Q: What does r²SCAN give for the (N_O–Y_La) defect complex in hexagonal La2O3 (remark: the host may rearrange around N_O–Y_La(+2))?
A: The metastable trap level Et − Ev (2+/+) is 1.35 eV.

Q: What does r2SCAN+U give for WPO5 (P2_12_12_1, No. 19)?
A: The calculated smallest direct gap is 1.03 eV and the calculated band gap including spin-orbit coupling is 0.92 eV.

Task: estimate the r2SCAN+rVV10 result for VSe2I2 (C2/m, No. 12).
Answer: barrier height for layer gliding 0.91 meV/Å^2 and interlayer sliding barrier (at the harder gap if there are two) 0.91 meV/Å^2

Q: What does r2SCAN+rVV10 with HSE06 band edges give for single-layer phosphorene on an IrTe2 electrode (remark: this method failed a lab check: a barrier's change between two contacts, against spectra)?
A: The n-type Schottky barrier is 1.07 eV and the p-type Schottky barrier is 0.448 eV.

Q: What does r²SCAN give for a neutral Zr vacancy in BaZrF6 (P21/c) (Zr-rich)?
A: The E_form is 21.87 eV.

Task: estimate the r2SCAN with HSE06 band edges result for the point defect V_O in corundum-type In2O3 (at the chemical potential limit most favorable to the defect) (remark: further charges may be stable).
Answer: midgap formation energy -1.02 eV

Q: What does r²SCAN give for GdIrIn (P-62m)?
A: The Gd spin moment magnitude (with SOC) is 7.05 μ_B.

Task: estimate the r2SCAN+rVV10 result for PuZnKTe3 (Cmcm, No. 63).
Answer: CBM effective mass 4.30 m_e